DFT results

[r²SCAN+rVV10] ordered ZrSe0.5S1.5 (space group C2/m, No. 12), for T = 300 K: cubic-to-harmonic force ratio in percent at classical thermal displacements = 18, percentage contribution of four-phonon processes to the scattering of heat-carrying phonons = 9, wave-like tunneling share of κ_L in percent = 3
[r²SCAN+U] NpAg2Cs3Br9 (space group P-3m1, No. 164): occupied Np 5f band center relative to the valence band maximum = -2.30 eV, n(Br 4p) per atom summed over filled states = 5.5, occupied Br 4p band center relative to the valence band maximum = -2.56 eV
[r2SCAN meta-GGA] NiBaO2 (space group Cmcm, No. 63): CBM shift per unit temperature at 300 K excluding lattice expansion = -0.77 meV/K, conduction band edge shift due to zero-point motion in a fixed cell = -240 meV, conduction band edge shift at 300 K (fixed lattice) = -381 meV
[r2SCAN meta-GGA] Pb3CuY5 (space group P63/mcm, No. 193): 450 nm reflectance = 50 %, 550 nm reflectance = 49 %, 633 nm reflectance = 49 %, 650 nm reflectance = 50 %
[r²SCAN+rVV10] ordered KHg0.5Cd0.5Br3 (space group R3, No. 146): effective mass of electrons in the (001) plane = 0.42 m₀, electron effective mass along c = 0.32 m₀
[r2SCAN meta-GGA] TiAgAl2 (space group P4/mmm): a = 2.883 Å, lattice parameter c = 7.745 Å, volumetric mass density = 5.410 g/cm³, average nearest-neighbour interatomic distance = 2.808 Å
[DFT (PBEsol)] ordered GaSbSe1.5Te1.5 (space group Imm2, No. 44), lattice fixed to that of Sc2Sb2Se3Te3: average DOS within approximately ±0.2 eV of the Fermi level = 0.514 states/eV per atom
[r2SCAN meta-GGA] Cu3NiY3 (space group C2/m, No. 12): maximum ρλ over the transport axes = 27.9 ×10⁻¹⁶ Ω m²
[r²SCAN+rVV10 shifted to the HSE06 gap] C12S2Cl10 (space group C2/c): direct absorption onset at α = 1 μm⁻¹ = 3.64 eV, calculated absorption onset energy minus bandgap = 0.12 eV, direct absorption onset at α = 10 μm⁻¹ = 3.71 eV, direct-transition absorption coefficient α(589 nm) = 0.00 per μm, ideal PCE at 0.5 μm absorber thickness (direct transitions only) = 0.7 %
[r²SCAN+rVV10] pyrite-type CuS2(100)/orthorhombic Ag2O3(010): minimum atom–atom distance between film and substrate = 1.48 Å, interface dipole barrier = -1.04 eV
[r2SCAN meta-GGA] CdSnSSe (space group P2/m, No. 10), (001) plane strained biaxially by -1.6% (remark: doubtful): optical constant k at λ = 589 nm = 2.372
[r²SCAN+rVV10 shifted to the HSE06 gap] UBi2Ag2S6 (space group C2/m, No. 12): n at 589 nm along the indicatrix axis 36° from the crystallographic c axis = 3.08, refractive index along the b axis at 589 nm = 3.46, refractive index at 589 nm for light polarized at 15° to a = 3.82
[r²SCAN+rVV10] Bi3Sr8AsI4 (space group R-3m, No. 166): hull distance = 20 meV/atom, cohesive energy of the solid = 3.52 eV/atom, volumetric mass density = 5.07 g/cm³, formation energy E_f calculated with spin–orbit coupling (SOC) = -1.503 eV/atom
[r²SCAN+rVV10] C4H3BrClN3 (space group P21/c, No. 14): hull distance = 211 meV/atom, cohesive energy of the solid = 4.66 eV/atom, volumetric mass density = 2.24 g/cm³
[HSE06 hybrid DFT] KBr2Cl4 (space group I-42d, No. 122): calculated bandgap = 0.0 eV
[DFT (PBEsol)] Al2NiRu4Ti (space group R-3m, No. 166), neutral missing Al atom (V_Al), supercell of 32 atoms: average DOS within approximately ±0.4 eV of the Fermi level = 0.904 states/eV per atom
[HSE06 with spin-orbit coupling] Sc2TeI4 (space group Im-3m): calculated bandgap = 1.9 eV
[r2SCAN meta-GGA] BiGaSc4O (space group Cmcm, No. 63): DOS at E_F = 0.57 per eV per atom
[r2SCAN meta-GGA] TlCsF2 (space group C2/m, No. 12), (001) surface plane, t_film = 10.8 Å: calculated bandgap = 4.2 eV
[HSE06 + SOC] Li2PtH6 (space group Fm-3m), holes: thermoelectric power at 600 K and a carrier density of 1e+18 cm⁻³ = 790 uV/K, thermoelectric power at 600 K and a carrier density of 1e+19 cm⁻³ = 592 uV/K, thermoelectric power at 600 K and a carrier density of 1e+20 cm⁻³ = 394 uV/K, thermoelectric power at 600 K and a carrier density of 1e+21 cm⁻³ = 199 uV/K
[r²SCAN with HSE06 band edges] ZB gallium arsenide, substitutional Ce impurity at the Ga site (Ce_Ga): unpaired-electron count n_unp at a net charge of +1 = 0.00, unpaired-electron count n_unp at a net charge of 0 = 1
[r2SCAN meta-GGA] InPt4Rh4 (space group I4/mmm, No. 139): maximum ρλ over the transport axes = 7.40 ×10⁻¹⁶ Ω m², charge-current spin polarization P_j = 20 %
[r2SCAN meta-GGA] ordered Mg0.25Hg0.75Te (space group P-43m, No. 215): calculated bandgap = 0.3 eV
[r2SCAN meta-GGA] InN (space group Pa-3): formation energy per atom = 0.1 eV/atom; vs experiment: InN (P63mc): formation enthalpy = -4.2 kcal/mol (298 K)
[r2SCAN meta-GGA] PtRh2RuLa6 (space group R3, No. 146): C11 = 69.3 GPa, C12 = 40.0 GPa, C13 = 37.9 GPa, C33 = 74.4 GPa, C44 = 19.6 GPa, C14 = -0.5 GPa
[HSE06 hybrid DFT] non-crystalline aluminum-hafnium-oxygen (25 at.% Al, 12.5 at.% Hf and 62.5 at.% O), interstitial H (H_i) (remark: this method missed its lab check; a learned potential made the glass): SD of vertical charge transition level from E_VBM across defect sites (q: -1 → 0) = 0.32 eV
[r2SCAN meta-GGA] ordered CaZnGe0.5Si0.5 (space group P-6m2, No. 187): n(Si 3p) per atom summed over filled states = 4.3, DOS-weighted average of E − E_F over occupied Si 3p states = -2.53 eV
[r2SCAN meta-GGA] Al4IrGd2Ge2 (space group I4/mmm, No. 139): maximum ρλ over the transport axes = 122 ×10⁻¹⁶ Ω m²
[r2SCAN meta-GGA] CuBiO3 (space group P21/c, No. 14): electron effective mass = 1.80 m₀
[HSE06 hybrid DFT] non-crystalline germanium-tellurium (30 at.% Ge and 70 at.% Te) (remark: a learned potential made the glass): calculated E_g excluding tail states = 1.168 eV
[r2SCAN meta-GGA] ZnY2 (space group I4/mmm, No. 139): Drude plasma frequency = 2.56 eV, rms Fermi velocity ⟨v_F²⟩^(1/2) = 2.85 ×10⁵ m/s, ρλ = 22.7 ×10⁻¹⁶ Ω m², plasma frequency along the direction where it is lowest = 2.09 eV, largest intraband plasma frequency = 2.76 eV, best-axis ρλ = 19.9 ×10⁻¹⁶ Ω m²
[r2SCAN meta-GGA] SnPb3SeSTe2 (space group Pm, No. 6), 2/2 SL (remark: doubtful: the cells may differ in a second way, such as a distortion that only some of them made, so their differences needn't come from the stated change): E_onset (α = 10 μm⁻¹) = 1.375 eV, R(589 nm) = 55.49 %, index of refraction n for 589 nm light = 5.726, optical constant k at λ = 589 nm = 2.494